First-principles data

Calculations on InPt$_2$Rb$_4$ in R$\bar{3}$m, No. 166 with r2SCAN+rVV10 yield a unit-cell volume (hexagonal axes, 21 atoms) of 832.6 Å³ and a volume per atom of 39.65 Å³.

Calculations on ZrIr7 in Fm-3m with GFN1-xTB (tight binding) yield a unit-cell volume (Z = 4) of 526.3 Å³.

Calculations on MoCu3 in P-1 with r²SCAN yield a unit-cell volume (Z = 20) of 1010 Å³.

Calculations on GeSiO$_4$ in I$\bar{4}$, No. 82 with PBEsol yield a unit-cell volume of 184.6 Å³ and a number of formula units Z of 2.

Calculations on InKF$_3$ in R$\bar{3}$, No. 148 with PBEsol yield a unit-cell volume (hexagonal axes, 30 atoms) of 552.5 Å³.

Calculations on MoHf$_2$ in C2/m, No. 12 with PET-OMat-S (machine-learned potential) yield a unit-cell volume (Z = 4) of 237.1 Å³.

Calculations on OsCr$_3$Ta$_2$ in P6$_3$/mmc, No. 194 with r²SCAN yield a unit-cell volume (12 atoms) of 170.8 Å³ and a volume per atom of 14.23 Å³.

With PBEsol, we obtain for Nb$_2$NiLaO$_7$I in P4/mmm, No. 123 a unit-cell volume of 174.9 Å³ and a number of atoms in the cell of 12.

Calculations on CeNi2Al3 in P6/mmm with vdW-DF3-opt2 yield a unit-cell volume of 96.42 Å³, a number of formula units Z of 1 and a volume per atom of 16.07 Å³.

With r²SCAN, we obtain for Au$_5$Cu in Cmmm, No. 65 a unit-cell volume of 199.4 Å³ and a number of formula units Z of 2.

With r²SCAN, we obtain for ScNdGe in I4/mmm, No. 139 a unit-cell volume (Z = 4) of 298.0 Å³ and a volume per atom of 24.83 Å³.

With PBEsol, we obtain for PtTl4 in Im-3m a unit-cell volume of 280.9 Å³ and a number of formula units Z of 2.